First-principles data

Calculations on the magnesium zinc cadmium sulfide Mg₂ZnCdS₄ (#82) with LDA+U yield a longitudinal sound speed in the polycrystalline material of 5.325 km s⁻¹, a S-wave velocity of the polycrystalline material of 2.519 km s⁻¹ and a Debye temperature from elastic constants of 303.3 K.